Simulation summary

Crystal, Space group, Functional, E_hull (compound itself excluded from the hull) [meV/atom], DOS at the Fermi level [per eV per atom]
Co3Ni3C, P-3m1, DFT-r2SCAN, 119, 0.73